Formula & Space group & System & Functional & Remark & Result \\
\hline
Hf$_{2}$BBi & R$\bar{3}$m & - & r2SCAN & - & energy of formation -0.52 eV/atom \\
Cu4Zn2SiGeS8 & Pm & - & SevenNet-l3i5 (machine-learned potential) & - & energy of formation -0.51 eV/atom \\
NiIrZnIn & F$\bar{4}$3m & - & r2SCAN & - & energy of formation -0.16 eV/atom \\
B$_{6}$P & R$\bar{3}$m & sulfur substitutional on phosphorus & r2SCAN with HSE06 band edges & - & zero phonon line (hole capture at charge 0) 1.74 eV; relaxation energy (hole capture at charge 0) 0.40 eV; mean phonon energy (hole capture at charge 0) 39 meV; lower bound on the Huang Rhys factor (hole capture at charge 0) 10.2; classical barrier to nonradiative capture (hole capture at charge 0) 1.12 eV; emission peak if radiative (hole capture at charge 0) 1.34 eV \\
MgAg$_{2}$SiSe$_{4}$ & I$\bar{4}$ & on the lattice of MgAg2SiS4 & HISS & - & calculated smallest direct gap 3.236 eV \\
Mg3HgS4 & Pmn21 & Hg on S's site, site 2a at 0 0.84 0.11 & r2SCAN with HSE06 band edges & further charges may be stable & zero phonon line (hole capture at charge 0) 1.69 eV; relaxation energy (hole capture at charge 0) 0.77 eV; mean phonon energy (hole capture at charge 0) 19 meV; classical barrier to nonradiative capture (hole capture at charge 0) 0.27 eV; emission peak if radiative (hole capture at charge 0) 0.92 eV; emission width at 300 K (hole capture at charge 0) 0.48 eV \\
CrP$_{2}$O$_{7}$ & P2$_{1}$ & - & r2SCAN+U & - & elastic constant (C44) 84.2 GPa; elastic constant (C55) 34.1 GPa; elastic constant (C66) 64.0 GPa; elastic constant (C15) -20.7 GPa; elastic constant (C25) -29.6 GPa; elastic constant (C35) -15.3 GPa \\
C$_{6}$F$_{4}$Cl$_{2}$ & P2$_{1}$/c & - & LDA & - & calculated smallest direct gap 3.410 eV \\
Pt7SnSi2 & I4/mmm & - & r2SCAN & - & colour CIELAB (L*) 80; colour CIELAB (a*) -3; colour CIELAB (b*) 3; colour CIELAB (C*) 4 \\
SrMg$_{3}$Ir & P4/nmm & - & r2SCAN & - & reflectance (450 nm) 47 %; reflectance (550 nm) 44 %; reflectance (633 nm) 40 %; reflectance (650 nm) 38 % \\
V$_{3}$SBr$_{7}$ & Cm & - & HSE06 & - & calculated band gap 2.10 eV \\
La$_{2}$ZnO$_{4}$ & C2/m & p-type conduction & r2SCAN + spin-orbit coupling & - & Seebeck coefficient at 300 K (doping 1e+18 per cm³) 714 μV/K; Seebeck coefficient at 300 K (doping 1e+19 per cm³) 516 μV/K; Seebeck coefficient at 300 K (doping 1e+20 per cm³) 320 μV/K; Seebeck coefficient at 300 K (doping 1e+21 per cm³) 139 μV/K \\
RbNaOsF$_{6}$ & P312 & - & r2SCAN & - & field gradient Vzz (Rb) -3.24 ×10²¹ V/m²; field gradient's asymmetry (Rb) 0.01; quadrupole coupling size (Rb) 10.4 MHz; highest NQR line (Rb) 5.22 MHz; field gradient Vzz (Na) 0.83 ×10²¹ V/m²; field gradient's asymmetry (Na) 0.04 \\
Fr$_{3}$YF$_{6}$ & I4/m & - & r2SCAN & doubtful: two programs disagree under PBEsol & hole mass (harmonic mean over directions) 4.299 m_e \\
CeCs$_3$F$_7$ & Cm, No. 8 & - & r2SCAN & - & electrons per atom (filled shells, F 2p) 5.6; band centre from the valence band top (filled shells, F 2p) -0.78 eV \\
CrS$_{2}$ & P$\bar{3}$m1 & - & r2SCAN+rVV10 & - & layer thickness between outermost nuclei 2.76 Å; layer strain when freed -1.8 %; layer spacing in the crystal 5.32 Å; shortest contact between layers 3.28 Å \\